Calculated properties

r2SCAN gives tetragonal scheelite BiVO4 a static dielectric constant of 75. Experiment gives BiVO4 (C2/c) a static permittivity of 68 (ceramic, microwave frequency). r2SCAN predicts that Na4LiMg2AlF12 (space group R3, rhombohedral) has a static dielectric constant of 10. r2SCAN+rVV10 predicts that PdP4S3 (space group I-43m) has a static dielectric constant of 6. LDA gives AlAs (aluminum arsenide) a static dielectric constant of 12. In experiments on AlAs (F-43m), the static permittivity is 10.06 (zincblende). r2SCAN+rVV10 predicts that Be(N3)Cl (space group P2/c, monoclinic) has a static dielectric constant of 5. r2SCAN predicts that HgMoO4 (mercury molybdenum oxide) (space group C2/c, monoclinic) has a static dielectric constant of 12. r2SCAN+rVV10 predicts that TlAlSe2 (space group I4/mcm) has a static dielectric constant of 28. LDA predicts that wurtzite BP (space group P6_3mc, hexagonal) (at a pressure of 2.5 GPa) has a static dielectric constant of 9. In experiments on BP (zincblende, F-43m) at ambient pressure, the static permittivity is 11 (300 K).